Simulation summary

orthorhombic GaPdSr (Pbcm)
functional: DFT (r2SCAN)
energy above hull: 51 meV/atom
cohesive energy: 3.58 eV/atom
states at Fermi level: 0.37 per eV per atom
unenhanced Sommerfeld coefficient: 2.61 mJ/(mol K²)
density: 6.42 g/cm³

rhombohedral Ga2Zn2LaCa2 (R-3m)
functional: DFT (r2SCAN)
energy above hull: 22 meV/atom
cohesive energy: 2.87 eV/atom
states at Fermi level: 0.48 per eV per atom
unenhanced Sommerfeld coefficient: 7.91 mJ/(mol K²)
density: 4.44 g/cm³

rhombohedral Sc2PS (R-3m)
functional: DFT (r2SCAN)
energy above hull: 0.0 meV/atom
cohesive energy: 5.56 eV/atom
states at Fermi level: 0.37 per eV per atom
unenhanced Sommerfeld coefficient: 3.44 mJ/(mol K²)
density: 3.47 g/cm³

monoclinic Sn2La6SbSe3 (C2/m)
functional: r2SCAN+rVV10
energy above hull: 22 meV/atom
cohesive energy: 5.30 eV/atom
states at Fermi level: 0.25 per eV per atom
unenhanced Sommerfeld coefficient: 7.2 mJ/(mol K²)
density: 6.21 g/cm³
formation energy with spin-orbit coupling: -1.699 eV/atom

tetragonal ScCaSe2 (P4/mmm)
functional: DFT-PBEsol
lowest optical phonon at the zone centre (negative if imaginary): 87.33 cm⁻¹
mean linear thermal expansion coefficient at 300 K: 15.51 10⁻⁶/K
thermal expansion coefficient across the c axis at 300 K: 15.63 10⁻⁶/K
thermal expansion coefficient along the c axis at 300 K: 15.28 10⁻⁶/K
mean Grüneisen parameter at 300 K: 1.781
heat capacity at constant pressure at 300 K: 98.00 J/(mol K)

TaNb3Se2 (C2/m)
functional: DFT (r2SCAN)
energy above hull: 11 meV/atom
cohesive energy: 5.99 eV/atom
states at Fermi level: 0.50 per eV per atom
unenhanced Sommerfeld coefficient: 7.14 mJ/(mol K²)
density: 9.13 g/cm³
formation energy with spin-orbit coupling: -0.606 eV/atom

monoclinic ordered Mg0.25Zn0.75O (Cm)
functional: harmonic phonons in HSE06 (as a correction to r2SCAN's)
vibrational entropy at 298 K by HSE06: 39.6 J/(mol K)
harmonic heat capacity at 298 K by HSE06: 38.8 J/(mol K)
ratio of the lowest phonon gap's upper edge to its lower (1 if there is no gap) by HSE06: 1
highest phonon at Γ without the LO shift by HSE06: 558 cm⁻¹
most imaginary phonon (negative, or 0 if there is none) by HSE06: 0 cm⁻¹
lowest optical phonon at Γ (negative if imaginary) by HSE06: 108 cm⁻¹

orthorhombic Ti2ScN2(010) (Immm), film thickness 6.2 Å
functional: PBEsol+DMFT
electronic heat capacity coefficient γ: 9.075 mJ/(mol K²)

monoclinic cerium diphosphide (CeP2) (P21/c)
functional: DFT (r2SCAN)
energy above hull: 1 meV/atom
cohesive energy: 4.79 eV/atom
states at Fermi level: 0.32 per eV per atom
unenhanced Sommerfeld coefficient: 2.25 mJ/(mol K²)
density: 5.13 g/cm³

Y2Ni5C3 (P4/mbm)
functional: DFT (r2SCAN)
energy above hull: 0.0 meV/atom
cohesive energy: 5.80 eV/atom
states at Fermi level: 0.30 per eV per atom
unenhanced Sommerfeld coefficient: 7.1 mJ/(mol K²)
density: 6.63 g/cm³

orthorhombic Al2Ag5Ba (Immm)
functional: DFT (r2SCAN)
energy above hull: 111 meV/atom
cohesive energy: 3.05 eV/atom
states at Fermi level: 0.41 per eV per atom
unenhanced Sommerfeld coefficient: 7.76 mJ/(mol K²)
density: 7.00 g/cm³

Nowotny–Juza lithium zinc nitride (LiZnN)
functional: PET-OMAD-S (machine-learned potential)
lowest optical phonon at the zone centre (negative if imaginary): 342.2 cm⁻¹
mean linear thermal expansion coefficient at 300 K: 13.89 10⁻⁶/K
mean Grüneisen parameter at 300 K: 1.539
heat capacity at constant pressure at 300 K: 58.44 J/(mol K)
entropy at 298.15 K: 54.03 J/(mol K)